We ran r2SCAN+U on Ba3Zr2MoO9 (C2/m) and found that its energy above the ground-state hull is 1 meV/atom and its ρ_calc is 6.39 g/cm^3.
We ran r2SCAN+rVV10 on BrCu₂I₂Rb (P2₁/m) and found that its calculated minimum vertical band gap in the presence of SOC is 2.30 eV.
We ran r²SCAN on TiAl deposited on β-Ga₂O₃(-201) and found that its areal energy density of the interface is -3.16 J/m2.
When Na6PbO5 (I4mm) is calculated with r²SCAN, the avg. Bader charge (Na) is 0.84 e, the avg. Bader charge (Pb) is 1.92 e and the avg. Bader charge (O) is -1.40 e.
When GeTeZr₂ (P6₃/mmc) is calculated with r²SCAN, the ΔE_f is -1.01 eV atom⁻¹.
When a neutral zirconium monovacancy in AuCo₂Zr₂ (P4/mbm) (30-atom simulation cell) is calculated with r²SCAN (remark: doubtful: the cells may be in different spin or electronic states, so their differences needn't come from the stated change), the average DOS within approximately ±0.4 eV of the Fermi level is 0.682 states/eV per atom and the net spin magnetic moment per cell is 8.757 μB.
We ran EAM (force field) on CoCu₃ (P-6m2) and found that its second-order elastic constant C44 is 37.47 GPa, its isotropic Poisson ratio (VRH) is 0.334, its polycrystalline longitudinal sound velocity is 4.866 km/s, its polycrystalline transverse sound velocity is 2.429 km/s and its θ_D^el is 356.9 K.
We ran r2SCAN+rVV10 on Bi₄Ca₃Rh₂ (C2/m) and found that its real part of the dielectric constant at a wavelength of 633 nm is 0.53 and its imaginary part of the dielectric function at 633 nm is 14.
When a neutral Li interstitial in TiPtS2Se2 (Pm) (24-atom cell, from the pure elements) is calculated with MS-PBEl (remark: doubtful: it includes the strain energy of another functional's geometry), the formation enthalpy is -1.24 eV.
When CrO₂Sn (P6₃/mmc) (evaluated at temperature T = 600 K) is calculated with r2SCAN+U, the κ-weighted median phonon group velocity for transport along the most conductive direction is 3.5 km/s and the median lifetime of the phonons responsible for heat conduction along the easiest heat-flow direction is 2.7 ps.
We ran r2SCAN+rVV10 with HSE06 band edges on Ca₃WO₆(010) grown on SiGe(110) and found that its ΔE_v (film relative to the substrate) is -4.16 eV and its ΔE_c (film relative to the substrate) is -0.55 eV.
We ran r2SCAN with spin–orbit coupling on holes in Ba2CaWO6 (C2/m) and found that its Seebeck coefficient α for a doping density of 1e+18/cm³ at 300 K is 789 μV/K, its Seebeck coefficient α for a doping density of 1e+19/cm³ at 300 K is 591 μV/K, its Seebeck coefficient α for a doping density of 1e+20/cm³ at 300 K is 393 μV/K and its Seebeck coefficient α for a doping density of 1e+21/cm³ at 300 K is 198 μV/K.
When Lu substituting for Sc in ScZrSnC (P-3m1) (1 in 8) is calculated with HSE, the substitution energy is 0.34 eV.
When Ag₂Cl₆KY (R-3) is calculated with GGA-PBEsol, the lowest q = 0 optical phonon frequency ν_opt (minus sign if imaginary) is 31.17 1/cm, the ⟨ε_∞⟩ is 3.014, the directionally averaged long-wavelength refractive index is 1.736 and the refractive index difference n_e − n_o is -0.212.
When Bi₄Pb₃Pd₃ (Cmcm) is calculated with r2SCAN+rVV10, the G-modulus is 13 GPa and the modulus of elasticity is 36 GPa.
We ran r²SCAN on barium zirconium borate (R-3c) and found that its ΔE_f is -3.18 eV atom⁻¹.
We ran r²SCAN on Br₄Na₂Sn (Cmmm) and found that its V/N is 31.1 Å3/atom.
When the monolayer WSe₂/AuAl₂(111) interface is calculated with r2SCAN+rVV10, the rigid work of separation is 0.501 J/m2, the interlayer distance is 2.76 Å, the WF of the contact is 4.41 eV and the vacuum-level shift ΔE_vac upon sheet adsorption is -0.171 eV.
We ran r²SCAN on BaIn₂Sr₃ (Pmc2₁) and found that its G-modulus is 10.4 GPa, its modulus of elasticity is 26.6 GPa, its Poisson ratio is 0.28, its ρ_calc is 4.24 g/cm^3, its bulk modulus under hydrostatic loading is 18.9 GPa and its elastic anisotropy (universal index) is 0.84.
We ran r2SCAN+rVV10 on BiCa₃Sb (Pmmn) and found that its average electron effective mass is 0.73 m_0.
We ran r²SCAN on a random alloy of Al₀.₅Nb₀.₅B₂ (P6/mmm) and found that its ΔE_f is -0.39 eV atom⁻¹.
We ran r2SCAN+U on AgCl₆MgMn (P-31c) and found that its first-neighbor distance r(Mn–Cl) is 2.45 Å, its first-neighbor distance r(Mg–Cl) is 2.50 Å and its first-neighbor distance r(Ag–Cl) is 2.68 Å.
When BaCu₈Zn₄ (I4/mmm) is calculated with r²SCAN, the electronic DOS at the Fermi energy is 0.45 per eV per atom.
When Al₃Au₂Ca (C2/m) is calculated with r²SCAN, the 46 component of the elastic stiffness tensor in Voigt notation is -1.2 GPa.
We ran HSE on a complex of a manganese dopant on a gallium site and a gallium monovacancy in gallium mononitride and found that its transition level ε(−1/−2) measured from the VBM is 1.82 eV, its transition level ε(−1/−2) measured down from the CBM is 1.38 eV, its transition level ε(−2/−3) measured from the VBM is 2.33 eV and its transition level ε(−2/−3) measured down from the CBM is 0.87 eV.
When BaLaSi4N7 (P63mc) is calculated with r²SCAN, the mean onsite force constant of the barium atoms is 96 N/m, the mean onsite force constant of the lanthanum atoms is 222 N/m, the mean onsite force constant of the silicon atoms is 506 N/m and the mean onsite force constant of the nitrogen atoms is 336 N/m.
We ran r2SCAN with HSE06 band edges on a lanthanum monovacancy in GaLaO₅Sr₂ (Fmmm) and found that its number of unpaired spins in charge state +1 is 0.00, its number of unpaired spins in charge state 0 is 1, its number of unpaired spins in charge state -1 is 0.00 and its number of unpaired spins in charge state -3 is 0.00.
We ran HSE06+BSE on F₃Li₃MoO₃ (R3) (+2% biaxial strain parallel to (0001)) and found that its E_b (lowest direct exciton) is 3.011 eV, its first bright exciton energy E_X is 4.029 eV and its refractive index at 589 nm including excitonic effects is 1.789.
We ran r2SCAN with HSE06 band edges on Sb on Sn's site in AgSnO(AsO4) (C2/c) (in equilibrium with the phases into which the crystal would decompose) (remark: further charges may be stable) and found that its charge-state +1 formation energy (E_F at the VB maximum) is -1.42 eV.
When AgB₂Ba₂O₆ (C2/m) is calculated with r²SCAN, the 11 component of the elastic stiffness tensor in Voigt notation is 68.3 GPa, the 12 component of the elastic stiffness tensor in Voigt notation is 48.0 GPa, the 13 component of the elastic stiffness tensor in Voigt notation is 36.9 GPa, the 22 component of the elastic stiffness tensor in Voigt notation is 203 GPa, the 23 component of the elastic stiffness tensor in Voigt notation is 69.1 GPa and the 33 component of the elastic stiffness tensor in Voigt notation is 123 GPa.
When HoPt₃ (Pm-3m) is calculated with vdW-DF-cx, the ΔE_f is -1.07 eV atom⁻¹.
We ran r²SCAN on an interstitial hydrogen atom in MnP-type iridium monosilicide (remark: in a cell of 16 atoms) and found that its binding energy E_b of one inserted H atom is -0.58 eV and its volume occupied by a single inserted H atom is 4.8 Å3.